CrPt₂Pd (P4/mmm) was studied in PBEsol, where its unit-cell volume (Z = 1) equals 57.09 Å³.